{"compound": "Sn3Y on amorphous ZrO2", "method": "r2SCAN", "remark": "a learned potential made the glass; this method failed a lab check: effective work function on HfO₂", "effective work function [eV]": 3.758}
{"compound": "a-Al2O3–crystalline Ta interface, with 2 O/nm² at the interface", "method": "r2SCAN", "remark": "a learned potential made the glass; this method failed its lab check", "effective work function [eV]": 4.085}
{"compound": "a-Al2O3–crystalline Ta3W interface", "method": "r2SCAN", "remark": "a learned potential made the glass; this method failed its lab check", "effective work function [eV]": 4.244}
{"compound": "a-Al2O3–largely disordered CdRe interface, with 4.5 O/nm² at the interface", "method": "r2SCAN", "remark": "a learned potential made the glass; this method failed its lab check", "effective work function [eV]": 4.829}